DFT results

* BaPd3Sn2 in P6mm: r²SCAN main component Vzz of the EFG tensor at Ba 15.2 ×10²¹ V/m², asymmetry parameter of the electric field gradient at Ba 0.00, magnitude of e²qQ/h at the Ba site 87.0 MHz, highest zero-field quadrupole resonance frequency of the Ba nuclei 43.5 MHz, main component Vzz of the EFG tensor at Pd 5.83 ×10²¹ V/m², asymmetry parameter of the electric field gradient at Pd 0.20
* PdAu in C2/m, No. 12: r²SCAN average QTAIM charge of Pd 0.07 e, average QTAIM charge of Au -0.07 e
* Sn3Ge4 in C2/m, No. 12, (0 0 1)-oriented surface, 12.8 Å film, hydrogen-capped: HISS theoretical smallest direct gap 1.371 eV
* B5NPSb3 in Cm, No. 8: MVS theoretical bandgap 0.00 eV
* Sc6CuIn5 in Cmmm, No. 65: r²SCAN plasma frequency 3.09 eV, root mean square (RMS) electron velocity on the Fermi surface 4.02 ×10⁵ m/s, ρ0 × λ 23.6 ×10⁻¹⁶ Ω m², minimum plasma frequency 2.49 eV, maximum plasma energy ħω_p 3.45 eV, ρ0λ along the best axis 20.5 ×10⁻¹⁶ Ω m²
* TaNSe in R-3m, No. 166: r²SCAN+rVV10 shifted to the HSE06 gap n(0) 3.54, ε∞ 12.6, n at 589 nm 4.05, double refraction at long wavelengths 0.588, Δn at 589 nm 0.702, direct absorption onset at α = 1 μm⁻¹ 1.27 eV
* RbAg2AsS4 in I222, No. 23: r²SCAN+rVV10 magnitude of e²qQ/h at the S site 34.5 MHz, highest zero-field quadrupole resonance frequency of the S nuclei 18.1 MHz
* NiPd3Au4 in I4/mmm, No. 139: r²SCAN magnitude of the Ni spin magnetic moment with spin-orbit coupling 1.07 μ_B